## LaCuPb (P63mc), -0.75% biaxial strain in the (10-10) plane
PET-OMAD-S (machine-learned potential) results
energy difference ΔE with respect to the unstrained lattice: 0.801 meV atom⁻¹
mean in-plane stress (negative in compression): -0.695 GPa

## C$_{12}$H$_{10}$N$_4$ (P2$_1$/c)
r2SCAN+rVV10 results
bulk-to-shear modulus ratio: 2.51
longitudinal sound velocity v$_L$: 3.89 km s⁻¹
transverse sound velocity: 1.98 km s⁻¹
mean sound velocity v$_m$: 2.22 km s⁻¹
T$_D$: 311 K
minimum lattice thermal conductivity: 0.97 W/(m·K)

## BeCoCr$_4$O$_8$ (F$\bar{4}$3m)
r2SCAN+U results
largest local moment: 2.45 Bohr magnetons
saturation magnetic polarisation J$_s$: 0.00 T
energy change from FM to the most stable non-FM ordering: -79 meV per magnetic atom

## Sr$_{11}$Sb$_{10}$ (I4/mmm)
r2SCAN+rVV10 results
antimony 5s occupation number per atom: 1.8
barycentre of the filled part of the Sb 5s band referenced to the Fermi energy: -8.62 eV
antimony 5p occupation number per atom: 4.5
barycentre of the filled part of the Sb 5p band referenced to the Fermi energy: -1.77 eV

## Mg3HgS2Se2 (R3m)
r2SCAN results
softest optical mode frequency at q = 0 (negative if unstable): 27.70 cm⁻¹

## Ru$_2$GaAl (Fm$\bar{3}$m), on the lattice of Co2GaAl
LDA results
remark: without LO-TO splitting
highest phonon wavenumber at q = 0 (without LO–TO splitting): 430 cm⁻¹

## In6NP4As (P3m1)
PBEsol results
remark: without LO-TO splitting
highest phonon wavenumber at q = 0 (without LO–TO splitting): 486 cm⁻¹

## MnNbO3F (P21/m)
r2SCAN+U shifted to the HSE06 gap results
static refractive index n(0): 1.98
electronic contribution to the dielectric constant: 3.93
refractive index at 589 nm: 2.03
long-wavelength birefringence: 0.177
birefringence Δn at 589 nm: 0.191
Abbe's number: 26

## C7H12ClCuN5O6 (P-1)
HSE06 results
computed direct gap E$_g$^dir: 3.24 eV

## Mn3O4 (I41/amd)
r2SCAN+rVV10 results
C33: 177 GPa
C44: 49.5 GPa
C66: 24.0 GPa

## AuAg (R$\bar{3}$m)
EAM (force field) results
Debye temperature Θ$_D$ from the average sound velocity: 197.5 K

## MgNbFe2 (Fm-3m)
HSE03 results
computed electronic band gap: 0.00 eV

## beta-WB, (130) slab
r2SCAN results
E$_{surf}$: 2.55 J m⁻²

## ilmenite-type ZnGeO3 (R-3), N on O's site
r2SCAN with HSE06 band edges results
E$_{ZPL}$ (hole capture, initial charge -1): 2.39 eV
Franck–Condon shift for hole capture at charge -1: 0.93 eV
mean phonon energy ħω for hole capture at q = -1: 53 meV
Huang–Rhys factor (lower bound) for hole capture in the -1 charge state: 17.6
classical activation energy for non-radiative capture of a hole by the defect with charge -1: 0.57 eV
PL peak position for radiative hole capture by the -1 charge state: 1.46 eV

## Y$_3$Pd$_4$Ge$_4$ (Immm)
r2SCAN results
germanium 4p occupation number per atom: 3.0
barycentre of the filled part of the Ge 4p band referenced to the Fermi energy: -2.99 eV

## La$_2$Cu$_3$ZnGe$_4$ (P$\bar{4}$m2)
r2SCAN results
electronic DOS at the Fermi energy: 0.28 per eV per atom